Computed values

CaAs (P-62m), at 300 K by r²SCAN+rVV10 -> cubic anharmonic force as a percentage of the harmonic force at classical thermal displacements 21, percent of heat-carrying phonon scattering due to four-phonon processes 5, percentage contribution of tunneling to thermal conductivity 5
GeSb2Te4 (GST124) (#160) by hybrid DFT (HSE06) -> computed energy band gap 0.39 eV
Ag2BeSiS4 (#82), interstitial cobalt by r²SCAN, against HSE06's band edges -> donor ionization energy ΔED from the conduction band edge 1.41 eV, acceptor transition level relative to the valence band maximum 2.86 eV, depth of the defect's deepest level from the nearer band edge 1.41 eV
Pd4Se (#43) by DFT (r2SCAN) -> average net Bader charge per Pd atom 0.01 e, average net Bader charge per Se atom -0.04 e